- LaOBiS2 (P4/nmm): rev-vdW-DF2 cell volume V (10 atoms) 228.2 Å³